{"compound": "Zn4LaCd", "space_group": "P4/mmm, #123", "method": "DFT-PBEsol", "lowest q = 0 optical phonon frequency ν_opt (minus sign if imaginary) [cm⁻¹]": 53.72}
{"compound": "CaCoS2O8", "space_group": "C2/m, #12", "method": "MACE-MPA-0 (machine-learned potential)", "lowest q = 0 optical phonon frequency ν_opt (minus sign if imaginary) [cm⁻¹]": 43.31}
{"compound": "ZrGeO4", "space_group": "Cmmm, #65", "system": "+3% biaxial strain in the (001) plane", "method": "DFT-r2SCAN", "lowest q = 0 optical phonon frequency ν_opt (minus sign if imaginary) [cm⁻¹]": 157.6, "direction-averaged optical dielectric constant": 4.537, "orientationally averaged refractive index in the long-wavelength limit": 2.130}
{"compound": "Be3HgS4", "space_group": "Cmmm, #65", "method": "DFT-r2SCAN", "lowest q = 0 optical phonon frequency ν_opt (minus sign if imaginary) [cm⁻¹]": -353.4}
{"compound": "In2ZnSiO4", "space_group": "C2/m, #12", "method": "MACE-MPA-0 (machine-learned potential)", "lowest q = 0 optical phonon frequency ν_opt (minus sign if imaginary) [cm⁻¹]": 15.83}
{"compound": "PtNO2F6", "space_group": "Cmmm, #65", "system": "at 4.5 GPa", "method": "r²SCAN+D3(BJ)", "lowest q = 0 optical phonon frequency ν_opt (minus sign if imaginary) [cm⁻¹]": -103.7}
{"compound": "CaCuBiTe3", "space_group": "P21/m, #11", "method": "DFT-PBEsol", "lowest q = 0 optical phonon frequency ν_opt (minus sign if imaginary) [cm⁻¹]": 29.08}
{"compound": "Ba2IrAgC", "space_group": "P4/mmm, #123", "method": "DFT-PBEsol", "lowest q = 0 optical phonon frequency ν_opt (minus sign if imaginary) [cm⁻¹]": 19.20}
{"compound": "Ag4S3O3", "space_group": "P1, #1", "system": "+1% biaxial strain in the (100) plane", "method": "DFT-r2SCAN", "lowest q = 0 optical phonon frequency ν_opt (minus sign if imaginary) [cm⁻¹]": 78.77}
{"compound": "CsRbAuF6", "space_group": "Cm, #8", "method": "DFT-r2SCAN", "lowest q = 0 optical phonon frequency ν_opt (minus sign if imaginary) [cm⁻¹]": 59.90}
{"compound": "Tl2SiSe3", "space_group": "P-1", "system": "-0.8% biaxial strain in the (001) plane", "method": "DFT-HSE06", "lowest q = 0 optical phonon frequency ν_opt (minus sign if imaginary) [cm⁻¹]": 22.83}
{"compound": "AlS", "space_group": "P63/mmc, #194", "method": "HSE06+D3", "lowest q = 0 optical phonon frequency ν_opt (minus sign if imaginary) [cm⁻¹]": 18.07}
{"compound": "CaIrNiSi2", "space_group": "I-4m2, #119", "method": "DFT-HSE06", "lowest q = 0 optical phonon frequency ν_opt (minus sign if imaginary) [cm⁻¹]": 162.4}
{"compound": "In2SbPS6", "space_group": "Pmn21, #31", "method": "DFT-r2SCAN", "lowest q = 0 optical phonon frequency ν_opt (minus sign if imaginary) [cm⁻¹]": -156.9}
{"compound": "Ba4Ag", "space_group": "Pm-3m, #221", "method": "SG4", "lowest q = 0 optical phonon frequency ν_opt (minus sign if imaginary) [cm⁻¹]": 34.73}
{"compound": "SrCaIn4O8", "space_group": "F-43m, #216", "method": "DFT-PBEsol", "lowest q = 0 optical phonon frequency ν_opt (minus sign if imaginary) [cm⁻¹]": 91.25, "direction-averaged optical dielectric constant": 4.123, "orientationally averaged refractive index in the long-wavelength limit": 2.031, "double refraction (ne − no)": 0.000}
{"compound": "Rb2LaScS4", "space_group": "P2/m, #10", "method": "DFT-PBEsol", "lowest q = 0 optical phonon frequency ν_opt (minus sign if imaginary) [cm⁻¹]": 59.77, "direction-averaged optical dielectric constant": 5.347, "orientationally averaged refractive index in the long-wavelength limit": 2.312}
{"compound": "CaSeO4", "space_group": "Pmn21, #31", "method": "DFT-PBEsol", "lowest q = 0 optical phonon frequency ν_opt (minus sign if imaginary) [cm⁻¹]": 80.69, "direction-averaged optical dielectric constant": 2.974, "average lattice thermal conductivity at room temperature [W/mK]": 1.690, "mean phonon thermal conductivity κph at room temperature, excluding phonon-isotope scattering [W/mK]": 1.694, "orientationally averaged refractive index in the long-wavelength limit": 1.724}
{"compound": "LaAlTa2O8", "space_group": "Imm2", "method": "DFT-PBEsol", "lowest q = 0 optical phonon frequency ν_opt (minus sign if imaginary) [cm⁻¹]": 36.17, "direction-averaged optical dielectric constant": 4.842, "orientationally averaged refractive index in the long-wavelength limit": 2.200}
{"compound": "CoVO3", "space_group": "Cmcm, #63", "method": "PET-OMat-S (machine-learned potential)", "lowest q = 0 optical phonon frequency ν_opt (minus sign if imaginary) [cm⁻¹]": 71.46}
{"compound": "NaAcSbH", "space_group": "P-6m2", "system": "+2% uniaxial strain along [0001]", "method": "DFT-HSE06", "lowest q = 0 optical phonon frequency ν_opt (minus sign if imaginary) [cm⁻¹]": 60.86}
{"compound": "Sr2MnO3", "space_group": "Immm, #71", "method": "DFT-HSE06", "lowest q = 0 optical phonon frequency ν_opt (minus sign if imaginary) [cm⁻¹]": 120.9}
{"compound": "zircon-type BiVO4", "method": "DFT-HSE06", "lowest q = 0 optical phonon frequency ν_opt (minus sign if imaginary) [cm⁻¹]": 56.71}
{"compound": "TaS2", "space_group": "R-3m", "system": "+6.75% shear strain between [11-20] and [1-100]", "method": "rVV10", "lowest q = 0 optical phonon frequency ν_opt (minus sign if imaginary) [cm⁻¹]": 199.2}